Calculated properties

When Na3CrCl6 (P-31c) (temperature: 300 K) is calculated with r2SCAN+U, the lattice thermal conductivity along the a axis within a single 100 nm grain is 0.73 W/m-K, the lattice thermal conductivity along the b axis within a single 100 nm grain is 0.73 W/m-K and the lattice thermal conductivity κL of an individual 100 nm crystallite along the c axis is 0.85 W/m-K. We ran r2SCAN+U on Rb2CrF5 (Pnma) and found that its Pugh's ratio B/G is 1.72, its longitudinal wave speed cL is 4.10 km/s, its shear wave velocity is 2.34 km/s, its average sound velocity is 2.61 km/s, its θD is 307 K and its lower limit of lattice thermal conductivity is 0.77 W/m-K. We ran r2SCAN+SOC on HfZrFeRh (F-43m) and found that its local orbital moment on Hf for spin quantisation along the a axis is -0.016 Bohr magnetons, its local orbital moment on Zr for spin quantisation along the a axis is -0.015 Bohr magnetons, its local orbital moment on Fe for spin quantisation along the a axis is 0.022 Bohr magnetons and its local orbital moment on Rh for spin quantisation along the a axis is 0.025 Bohr magnetons. We ran r²SCAN on BaBePuN3 (P21/m) and found that its theoretical total gap width in the non-metallic spin channel is 2.26 eV. We ran r2SCAN+rVV10 on amorphous (HfO2)0.765(La2O3)0.235 (remark: a learned potential made the glass; this method failed its lab check; its conductivities tend to be low) and found that its AF thermal conductivity at 600 K is 0.893 W/m-K. We ran r²SCAN on Li7CrN4 (P42/nmc) and found that its net magnetic moment μ is 0.00 Bohr magnetons per atom. When a (530) slab of Mg2Cd3TeS4 (Cmc21) is calculated with r²SCAN, the surface energy per unit area is 0.44 J/m2. When HfZrMo4O16 (C2) ((001) plane strained biaxially by +1%) is calculated with SCAN, the photon energy at which the absorption coefficient reaches 10 μm⁻¹ is 3.647 eV, the reflectance at 589 nm is 17.40 %, the refractive index n (λ = 589 nm) is 2.431, the k (589 nm) is 0.000, the refractive index n (λ = 193 nm) is 2.076 and the k (193 nm) is 1.172.